Within r2SCAN, CuMn5S8 (space group F-43m) is found to have a magnetic moment of 10.00 μB/formula unit.
Within LDA, triclinic CuCoCl₃Br (space group #1) is found to have a net magnetisation per formula unit of 4.00 μ_B.
hexagonal Hf₉Mo₄Co (space group #194) was studied in r2SCAN+rVV10, where its net moment per formula unit equals 0.00 μB.
Within HSEsol, LiCd5InS7 (space group Pm) is found to have a total magnetic moment of 0.00 μB per formula unit.